Simulation summary

With r2SCAN+rVV10, we obtain for Ca₄Cu₃Sb₈ [P4̄m2, tetragonal] an energy above the convex hull of 60 meV atom⁻¹, a cohesive energy (E_coh) of 3.47 eV/atom, a DOS(EF) of 0.48 per eV per atom, an unenhanced Sommerfeld coefficient γ of 16.9 mJ/(mol K²), a theoretical density of 5.89 g/cm^3 and a heat of formation with spin-orbit effects included of -0.560 eV/atom.